1. monoclinic Ca$_{3}$OSe$_{2}$ (C2/c): r2SCAN bulk over shear modulus 1.80, longitudinal sound speed 5.08 km/s, transverse sound speed 2.87 km/s, mean sound speed 3.19 km/s, Debye temperature 333 K, minimum lattice thermal conductivity 0.74 W/(m K)
2. monoclinic Y$_{3}$ONS$_{2}$ (C2/m): r2SCAN bulk over shear modulus 1.73, longitudinal sound speed 6.02 km/s, transverse sound speed 3.44 km/s, mean sound speed 3.82 km/s, Debye temperature 423 K, minimum lattice thermal conductivity 0.99 W/(m K)
3. tetragonal Ba-Zn compound BaZn$_{12}$ (I4/mmm): r2SCAN (remark: metallic, and in good metals electrons carry most of the heat) bulk over shear modulus 1.78, longitudinal sound speed 4.07 km/s, transverse sound speed 2.31 km/s, mean sound speed 2.57 km/s, Debye temperature 299 K, minimum lattice thermal conductivity 0.74 W/(m K)
4. cubic LaGaO$_{3}$: r2SCAN bulk over shear modulus 1.73, longitudinal sound speed 6.97 km/s, transverse sound speed 3.98 km/s, mean sound speed 4.42 km/s, Debye temperature 581 K, minimum lattice thermal conductivity 1.6 W/(m K)
5. monoclinic lanthanum aluminum phosphide La$_{2}$AlP$_{3}$ (C2/c): r2SCAN bulk over shear modulus 1.94, longitudinal sound speed 5.16 km/s, transverse sound speed 2.85 km/s, mean sound speed 3.18 km/s, Debye temperature 326 K, minimum lattice thermal conductivity 0.72 W/(m K)
6. HfVZn4 (F-43m): r2SCAN (remark: metallic, and in good metals electrons carry most of the heat) bulk over shear modulus 1.60, longitudinal sound speed 4.95 km/s, transverse sound speed 2.89 km/s, mean sound speed 3.21 km/s, Debye temperature 387 K, minimum lattice thermal conductivity 0.98 W/(m K)
7. tetragonal silver antimonide Ag$_{4}$Sb (I4/m): r2SCAN (remark: metallic, and in good metals electrons carry most of the heat) bulk over shear modulus 4.80, longitudinal sound speed 3.40 km/s, transverse sound speed 1.37 km/s, mean sound speed 1.55 km/s, Debye temperature 173 K, minimum lattice thermal conductivity 0.48 W/(m K)
8. Np2Cl8F (P-1): r2SCAN+rVV10 bulk over shear modulus 2.18, longitudinal sound speed 2.45 km/s, transverse sound speed 1.30 km/s, mean sound speed 1.46 km/s, Debye temperature 142 K, minimum lattice thermal conductivity 0.30 W/(m K)
9. hexagonal Y-Mg-Rh-Ga compound Y$_{3}$Mg$_{3}$RhGa$_{2}$ (P$\bar{6}$2m): r2SCAN (remark: metallic, and in good metals electrons carry most of the heat) bulk over shear modulus 1.81, longitudinal sound speed 4.97 km/s, transverse sound speed 2.80 km/s, mean sound speed 3.11 km/s, Debye temperature 331 K, minimum lattice thermal conductivity 0.75 W/(m K)
10. Y4Co4In (C2/m): r2SCAN (remark: metallic, and in good metals electrons carry most of the heat) bulk over shear modulus 2.47, longitudinal sound speed 4.26 km/s, transverse sound speed 2.18 km/s, mean sound speed 2.45 km/s, Debye temperature 266 K, minimum lattice thermal conductivity 0.64 W/(m K)
11. Ti2PtAl (P4/mmm): r2SCAN (remark: metallic, and in good metals electrons carry most of the heat) bulk over shear modulus 2.71, longitudinal sound speed 5.31 km/s, transverse sound speed 2.64 km/s, mean sound speed 2.96 km/s, Debye temperature 353 K, minimum lattice thermal conductivity 0.94 W/(m K)
12. orthorhombic Mg-Pd-Ga compound Mg$_{3}$Pd$_{2}$Ga$_{9}$ (Immm): r2SCAN (remark: metallic, and in good metals electrons carry most of the heat) bulk over shear modulus 2.44, longitudinal sound speed 4.49 km/s, transverse sound speed 2.31 km/s, mean sound speed 2.59 km/s, Debye temperature 299 K, minimum lattice thermal conductivity 0.77 W/(m K)
13. hexagonal Ti-Fe-Al compound Ti$_{2}$FeAl$_{3}$ (P6$_{3}$/mmc): r2SCAN (remark: metallic, and in good metals electrons carry most of the heat) bulk over shear modulus 1.27, longitudinal sound speed 7.76 km/s, transverse sound speed 4.81 km/s, mean sound speed 5.30 km/s, Debye temperature 640 K, minimum lattice thermal conductivity 1.6 W/(m K)
14. PdCrSnO6 (P42nm): r2SCAN bulk over shear modulus 2.50, longitudinal sound speed 7.39 km/s, transverse sound speed 3.77 km/s, mean sound speed 4.23 km/s, Debye temperature 571 K, minimum lattice thermal conductivity 1.7 W/(m K)
15. monoclinic strontium gold scandium sulfide SrAuScS$_{3}$ (P2$_{1}$/m): r2SCAN (remark: metallic, and in good metals electrons carry most of the heat) bulk over shear modulus 2.06, longitudinal sound speed 4.10 km/s, transverse sound speed 2.23 km/s, mean sound speed 2.48 km/s, Debye temperature 264 K, minimum lattice thermal conductivity 0.61 W/(m K)
16. orthorhombic Mg-Pd-Au compound Mg$_{2}$Pd$_{3}$Au$_{3}$ (Pmmm): r2SCAN (remark: metallic, and in good metals electrons carry most of the heat) bulk over shear modulus 2.54, longitudinal sound speed 4.15 km/s, transverse sound speed 2.11 km/s, mean sound speed 2.36 km/s, Debye temperature 279 K, minimum lattice thermal conductivity 0.73 W/(m K)
17. rhombohedral Co$_{2}$CrTi$_{3}$(PO$_{4}$)$_{6}$ (R3): r2SCAN+U bulk over shear modulus 2.33, longitudinal sound speed 8.21 km/s, transverse sound speed 4.29 km/s, mean sound speed 4.80 km/s, Debye temperature 623 K, minimum lattice thermal conductivity 1.8 W/(m K)
18. Y2Ni4CuGa3 (P-4m2): r2SCAN (remark: metallic, and in good metals electrons carry most of the heat) bulk over shear modulus 3.38, longitudinal sound speed 4.85 km/s, transverse sound speed 2.23 km/s, mean sound speed 2.52 km/s, Debye temperature 300 K, minimum lattice thermal conductivity 0.83 W/(m K)
19. monoclinic Sc$_{4}$GaAsSe$_{2}$ (P2/m): r2SCAN (remark: metallic, and in good metals electrons carry most of the heat) bulk over shear modulus 1.62, longitudinal sound speed 5.51 km/s, transverse sound speed 3.21 km/s, mean sound speed 3.56 km/s, Debye temperature 386 K, minimum lattice thermal conductivity 0.88 W/(m K)
20. orthorhombic YB$_{3}$O$_{6}$ (Ibam): r2SCAN bulk over shear modulus 2.42, longitudinal sound speed 8.07 km/s, transverse sound speed 4.17 km/s, mean sound speed 4.67 km/s, Debye temperature 649 K, minimum lattice thermal conductivity 2.0 W/(m K)
21. Y3NiPt2Sn3 (P-62m): r2SCAN (remark: metallic, and in good metals electrons carry most of the heat) bulk over shear modulus 1.90, longitudinal sound speed 4.50 km/s, transverse sound speed 2.50 km/s, mean sound speed 2.79 km/s, Debye temperature 301 K, minimum lattice thermal conductivity 0.70 W/(m K)
22. AuCl (I41/amd): r2SCAN+rVV10 bulk over shear modulus 5.83, longitudinal sound speed 1.92 km/s, transverse sound speed 0.72 km/s, mean sound speed 0.82 km/s, Debye temperature 84 K, minimum lattice thermal conductivity 0.22 W/(m K)
23. monoclinic KNaSi$_{2}$O$_{5}$ (P2$_{1}$/c): r2SCAN bulk over shear modulus 1.63, longitudinal sound speed 5.52 km/s, transverse sound speed 3.21 km/s, mean sound speed 3.56 km/s, Debye temperature 444 K, minimum lattice thermal conductivity 1.2 W/(m K)
24. orthorhombic lutetium nickel boride Lu$_{2}$Ni$_{3}$B$_{6}$ (Cmmm): r2SCAN (remark: metallic, and in good metals electrons carry most of the heat) bulk over shear modulus 1.36, longitudinal sound speed 6.76 km/s, transverse sound speed 4.12 km/s, mean sound speed 4.56 km/s, Debye temperature 628 K, minimum lattice thermal conductivity 1.8 W/(m K)
25. trigonal Ba-Y-Pt-Zn compound BaYPt$_{2}$Zn$_{2}$ (P$\bar{3}$m1): r2SCAN (remark: metallic, and in good metals electrons carry most of the heat) bulk over shear modulus 3.93, longitudinal sound speed 3.27 km/s, transverse sound speed 1.43 km/s, mean sound speed 1.61 km/s, Debye temperature 169 K, minimum lattice thermal conductivity 0.42 W/(m K)
26. tetragonal Mo-Co-Al compound MoCo$_{3}$Al$_{2}$ (P4/mmm): r2SCAN (remark: metallic, and in good metals electrons carry most of the heat) bulk over shear modulus 1.38, longitudinal sound speed 6.70 km/s, transverse sound speed 4.07 km/s, mean sound speed 4.49 km/s, Debye temperature 583 K, minimum lattice thermal conductivity 1.6 W/(m K)
27. tetragonal Mn-Co-Al compound Mn$_{2}$CoAl$_{3}$ (P4/mmm): r2SCAN (remark: metallic, and in good metals electrons carry most of the heat) bulk over shear modulus 1.06, longitudinal sound speed 6.53 km/s, transverse sound speed 4.22 km/s, mean sound speed 4.63 km/s, Debye temperature 587 K, minimum lattice thermal conductivity 1.5 W/(m K)
28. Mn2Rh9Pd (P4/mmm): r2SCAN (remark: metallic, and in good metals electrons carry most of the heat) bulk over shear modulus 1.94, longitudinal sound speed 5.78 km/s, transverse sound speed 3.20 km/s, mean sound speed 3.56 km/s, Debye temperature 442 K, minimum lattice thermal conductivity 1.2 W/(m K)
29. Zr3Pd (Cmcm): r2SCAN (remark: metallic, and in good metals electrons carry most of the heat) bulk over shear modulus 3.46, longitudinal sound speed 4.48 km/s, transverse sound speed 2.04 km/s, mean sound speed 2.30 km/s, Debye temperature 248 K, minimum lattice thermal conductivity 0.62 W/(m K)
30. SrAg5Al2 (Immm): r2SCAN (remark: metallic, and in good metals electrons carry most of the heat) bulk over shear modulus 3.23, longitudinal sound speed 3.70 km/s, transverse sound speed 1.73 km/s, mean sound speed 1.95 km/s, Debye temperature 212 K, minimum lattice thermal conductivity 0.53 W/(m K)
31. monoclinic tantalum palladium telluride TaPd$_{2}$Te$_{3}$ (P2$_{1}$/m): r2SCAN+rVV10 (remark: metallic, and in good metals electrons carry most of the heat) bulk over shear modulus 1.81, longitudinal sound speed 2.72 km/s, transverse sound speed 1.53 km/s, mean sound speed 1.70 km/s, Debye temperature 175 K, minimum lattice thermal conductivity 0.38 W/(m K)
32. orthorhombic titanium tin oxide Ti$_{3}$Sn$_{7}$O$_{20}$ (Cmmm): r2SCAN bulk over shear modulus 2.08, longitudinal sound speed 7.57 km/s, transverse sound speed 4.10 km/s, mean sound speed 4.57 km/s, Debye temperature 601 K, minimum lattice thermal conductivity 1.7 W/(m K)